r2SCAN meta-GGA run on LiCm2RuO6 [P2_1/c] finished: mean Bader charge (Li) = 0.90 e, mean Bader charge (Cm) = 2.16 e, mean Bader charge (Ru) = 2.02 e, mean Bader charge (O) = -1.21 e
r2SCAN+rVV10 run on K2AuI [P2_1/m] finished: mean Bader charge (K) = 0.80 e, mean Bader charge (Au) = -0.78 e, mean Bader charge (I) = -0.81 e
r2SCAN+rVV10 run on Ag3TcI2Cl6 [C2/m] finished: mean Bader charge (Ag) = 0.56 e, mean Bader charge (Tc) = 1.69 e, mean Bader charge (I) = -0.18 e, mean Bader charge (Cl) = -0.50 e
r2SCAN meta-GGA run on BiP5 [P2_1/m] finished: mean Bader charge (Bi) = 0.98 e, mean Bader charge (P) = -0.20 e
r2SCAN meta-GGA run on Ca2Rh2Zn3 [C2/m] finished: mean Bader charge (Ca) = 1.35 e, mean Bader charge (Rh) = -1.21 e, mean Bader charge (Zn) = -0.09 e
r2SCAN meta-GGA run on Mn3FeCo4 [P4/mmm] finished: mean Bader charge (Mn) = 0.47 e, mean Bader charge (Fe) = 0.27 e, mean Bader charge (Co) = -0.42 e
r2SCAN meta-GGA run on Ti3ZnIn [C2/m] finished: mean Bader charge (Ti) = 0.72 e, mean Bader charge (Zn) = -1.00 e, mean Bader charge (In) = -1.17 e
r2SCAN+rVV10 run on La6Sb3As2P [C2/m] finished: mean Bader charge (La) = 1.64 e, mean Bader charge (Sb) = -1.56 e, mean Bader charge (As) = -1.69 e, mean Bader charge (P) = -1.76 e
r2SCAN+U+rVV10 run on PbV(OH)2F3 [P-1] finished: mean Bader charge (Pb) = 1.57 e, mean Bader charge (V) = 2.04 e, mean Bader charge (O) = -1.29 e, mean Bader charge (H) = 0.65 e, mean Bader charge (F) = -0.78 e
r2SCAN meta-GGA run on Ag2Pd3O8 [C2/m] finished: mean Bader charge (Ag) = 1.02 e, mean Bader charge (Pd) = 1.50 e, mean Bader charge (O) = -0.81 e
r2SCAN meta-GGA run on NbPd2Pt9 [P4/mmm] finished: mean Bader charge (Nb) = 1.77 e, mean Bader charge (Pd) = 0.15 e, mean Bader charge (Pt) = -0.23 e
r2SCAN meta-GGA run on VRuIrZn [F-43m] finished: mean Bader charge (V) = 1.31 e, mean Bader charge (Ru) = -0.51 e, mean Bader charge (Ir) = -1.21 e, mean Bader charge (Zn) = 0.41 e
r2SCAN meta-GGA run on Ti4HgCdN2 [P-6m2] finished: mean Bader charge (Ti) = 1.45 e, mean Bader charge (Hg) = -1.02 e, mean Bader charge (Cd) = -0.81 e, mean Bader charge (N) = -1.97 e
r2SCAN meta-GGA run on Ba2YHO3 [P4/nmm] finished: mean Bader charge (Ba) = 1.51 e, mean Bader charge (Y) = 2.12 e, mean Bader charge (O) = -1.46 e, mean Bader charge (H) = -0.75 e
r2SCAN+rVV10 run on Rb3Ce2PuSe6 [C2/m] finished: mean Bader charge (Rb) = 0.79 e, mean Bader charge (Ce) = 1.82 e, mean Bader charge (Pu) = 1.76 e, mean Bader charge (Se) = -1.29 e
r2SCAN+rVV10 run on GaHf2Te4 [C2/m] finished: mean Bader charge (Ga) = 0.45 e, mean Bader charge (Hf) = 1.74 e, mean Bader charge (Te) = -0.98 e
r2SCAN meta-GGA run on VNi14Sn [P4/mmm] finished: mean Bader charge (V) = 1.13 e, mean Bader charge (Ni) = -0.12 e, mean Bader charge (Sn) = 0.61 e
r2SCAN meta-GGA run on YRh4Al3 [R-3m] finished: mean Bader charge (Y) = 1.63 e, mean Bader charge (Rh) = -1.79 e, mean Bader charge (Al) = 1.85 e
r2SCAN meta-GGA run on CaPd5 [P6/mmm] finished: mean Bader charge (Ca) = 1.47 e, mean Bader charge (Pd) = -0.29 e
r2SCAN meta-GGA run on SrPd3P [Cm] finished: mean Bader charge (Sr) = 1.44 e, mean Bader charge (Pd) = -0.39 e, mean Bader charge (P) = -0.27 e
r2SCAN+rVV10 run on C3H6N2O4 [P2_1/c] finished: mean Bader charge (C) = 0.86 e, mean Bader charge (H) = 0.13 e, mean Bader charge (O) = -0.83 e, mean Bader charge (N) = -0.03 e
r2SCAN+rVV10 run on CmPSe4 [P-1] finished: mean Bader charge (Cm) = 1.78 e, mean Bader charge (P) = 0.51 e, mean Bader charge (Se) = -0.57 e
r2SCAN+rVV10 run on BaYAgTe3 [P21/m] finished: mean Bader charge (Ag) = 0.05 e, mean Bader charge (Ba) = 1.41 e, mean Bader charge (Y) = 1.87 e, mean Bader charge (Te) = -1.11 e
r2SCAN+rVV10 run on C3H10Br3NSn [P2_1] finished: mean Bader charge (N) = -1.08 e, mean Bader charge (H) = 0.11 e, mean Bader charge (Sn) = 1.12 e, mean Bader charge (C) = 0.24 e, mean Bader charge (Br) = -0.63 e
r2SCAN+rVV10 run on TlBrCl4 [C2/c] finished: mean Bader charge (Tl) = 1.37 e, mean Bader charge (Br) = 0.20 e, mean Bader charge (Cl) = -0.39 e
r2SCAN+U+rVV10 run on Tl3MnBr6 [P-1] finished: mean Bader charge (Tl) = 0.77 e, mean Bader charge (Mn) = 1.35 e, mean Bader charge (Br) = -0.61 e
r2SCAN meta-GGA run on Zn4B2S6O25 [P-3] finished: mean Bader charge (Zn) = 1.51 e, mean Bader charge (B) = 2.47 e, mean Bader charge (S) = 4.12 e, mean Bader charge (O) = -1.43 e
r2SCAN meta-GGA run on Ca2Au2In3 [C2/m] finished: mean Bader charge (Ca) = 1.40 e, mean Bader charge (Au) = -1.36 e, mean Bader charge (In) = -0.03 e
r2SCAN+rVV10 run on Ba2RuAuN [P4/mmm] finished: mean Bader charge (Ba) = 1.26 e, mean Bader charge (Ru) = -0.16 e, mean Bader charge (Au) = -1.01 e, mean Bader charge (N) = -1.36 e
r2SCAN meta-GGA run on Pd7Pt4Cu [P-3m1] finished: mean Bader charge (Pd) = 0.03 e, mean Bader charge (Pt) = -0.11 e, mean Bader charge (Cu) = 0.24 e
r2SCAN meta-GGA run on LiCuNpS3 [Cmcm] finished: mean Bader charge (Li) = 0.93 e, mean Bader charge (Cu) = 0.43 e, mean Bader charge (Np) = 1.98 e, mean Bader charge (S) = -1.11 e
r2SCAN meta-GGA run on In3AlF6 [Immm] finished: mean Bader charge (In) = 0.92 e, mean Bader charge (Al) = 2.63 e, mean Bader charge (F) = -0.90 e